Calculated properties

Crystal & Symmetry & System & observed & Functional & Result \\
\hline
Co1 Pu1 Si2 & P2$_1$/m & - & - & r2SCAN meta-GGA & incompressibility 130 GPa \\
Ba4 Bi3 O10 & I4/mmm & - & - & r2SCAN meta-GGA & DOS at E$_F$ with SOC 0.15 per eV per atom \\
Ag1 Ga2 Zr1 & P4/mmm & -1.5% biaxial strain in the (001) plane & - & PET-OMAD-S (machine-learned potential) & minimum optical phonon frequency ω$_{min}$ at the Γ point (imaginary modes negative) 81.29 cm-1 \\
K2 O5 S2 & P2$_1$/m & - & - & r2SCAN meta-GGA & density-of-states mass of conduction electrons 2.5 m_e; effective density of states in the conduction band at 300 K 1e+20 cm⁻³; splitting between the lowest and second-lowest conduction bands 0.13 eV; m$_h$* 10 m_e; m*$_{DOS}$,h 8.0 m_e; effective density of states in the valence band at 300 K 5.7e+20 cm⁻³ \\
Au14 Ge1 In1 & Amm2 & - & - & r2SCAN meta-GGA & ρλ figure of merit along the worst transport axis 16.0 ×10⁻¹⁶ Ω m² \\
VMnB3 & Cmcm & - & - & r2SCAN + spin-orbit coupling & magnetocrystalline anisotropy constant 0.40 MJ/m³; MCA energy 0.10 meV per magnetic atom \\
FeB-type MnB & Pnma & - & formation enthalpy = -75.3 kJ/mol (orthorhombic, 298.15 K) & r2SCAN meta-GGA & ΔE$_f$ -0.47 eV per atom \\
NiAs-type AlP & - & (0001) facet, terminated by half a plane of P, with Al beneath & - & r2SCAN meta-GGA & mean tensile surface stress (τ$_{11}$ + τ$_{22}$)/2 0.4 N/m \\